First-principles data

When Re3VZr2 (No. 194) is calculated with GGA-PBE, the cell volume is 207.4 Å³ and the number of atoms in the cell is 12.